First-principles data

When Hf2TaC3 (P-3m1) is calculated with r2SCAN meta-GGA, the net moment per formula unit is 0.00 μB.